DFT results

Crystal, Space group, Method, Calculated E_onset − Eg [eV], Energy at which direct absorption first reaches 10 per micrometre [eV], α_dir(589 nm) [per μm], Ideal solar conversion efficiency of a 0.5 micron thick PV cell without phonon-assisted absorption [%]
Na3BiCr2S6, "C2/m, No. 12", r2SCAN shifted to the HSE06 gap, 0.22, 3.08, 2.2, 17.6